Calculated properties

compound; symmetry; case; observed; theory; remark; result
PbSb2O6-type strontium metaantimonate; P3̄1m; 300 K; -; r2SCAN meta-GGA; -; "median vg of heat-carrying phonons along the κ_max direction 2.3 km/s; τ_median of heat carriers along the axis of largest κ 14 ps"
orthorhombic Sr₂MnS₃; Pnma; 600 K; -; r2SCAN meta-GGA; -; "median heat-carrier MFP 9.9 nm; median group velocity vg of the heat carriers 2.5 km/s; median relaxation time of heat-carrying phonons 3.6 ps"
monoclinic Tl₂BaMnBr₆; P2₁/c; -; -; r2SCAN+U+rVV10; -; magnitude of the Mn spin magnetic moment with spin-orbit coupling 4.56 Bohr magnetons
orthorhombic UFeSe₃; Cmcm; -; -; EV93; -; "near-Fermi-level density of states (DOS, window half-width ≈ 0.2 eV) 1.104 states/eV per atom; spin polarization ratio near the Fermi energy 56.61 %; maximum spin magnetic moment on a single atom 2.180 Bohr magnetons"
LaCuO3; R-3c; +2.4% uniaxial strain along [11-20]; unstrained LaCuO3 (trigonal, R-3c): a = 5.499, c = 13.217 Å; r2SCAN meta-GGA; doubtful: two programs disagree under PBEsol; "unit cell dimension c 13.18 Å; longest La bond length in the first coordination shell 2.880 Å"
orthorhombic Sc₃CoAs₂; Pnma; -; -; r2SCAN meta-GGA; -; "ωp 0.99 eV; square root of the mean-square Fermi velocity 1.43 ×10⁵ m/s; electrical resistivity times electron MFP 80.3 ×10⁻¹⁶ Ω m²; lowest free-carrier plasma energy 0.96 eV; ωp,max 1.03 eV; ρ × λ (best axis) 77.3 ×10⁻¹⁶ Ω m²"
Mg4CuAu3; R-3m; -; -; r2SCAN meta-GGA; -; "unscreened Drude ħω_p 8.17 eV; lowest principal unscreened plasma frequency 7.91 eV; energy of the lowest-lying plasmon 8.03 eV; plasmonic FOM (−Re ε/Im ε) at 633 nm 2.0; solar absorptance of an opaque sample 15 %; T_vis of a 10 nm film 24 %"
cubic Pd₃Sn₂S₂; I2₁3; neutral tin vacancy, periodic cell with 28 atoms; -; r2SCAN meta-GGA; doubtful: the cells may differ in a second way, such as a distortion that only some of them made, so their differences needn't come from the stated change; near-Fermi-level density of states (DOS, window half-width ≈ 0.4 eV) 0.328 states/eV per atom
non-crystalline Sb₄₈Se₅₂ (at.%); -; -; -; r2SCAN meta-GGA; a learned potential made the glass; static dielectric constant ε0 28.279
monoclinic La₄IrSn; C2/c; -; -; r2SCAN meta-GGA; -; density of states at the Fermi level 0.84 per eV per atom
SrLaZn2; P4/mmm; -; -; r2SCAN meta-GGA; -; "Im ε_inter at ħω = 0.5 eV 68; Im ε_inter at ħω = 0.75 eV 47; Im ε_inter at ħω = 1 eV 35; Im ε_inter at ħω = 1.25 eV 23; Im ε_inter at ħω = 1.5 eV 19; Im ε_inter at ħω = 2 eV 16"
cubic SmRh(110)/cubic GaAs(110) stack; -; -; -; r2SCAN+rVV10; this method failed a lab check: work of separation; work of separation (WoS) 1.88 J/m²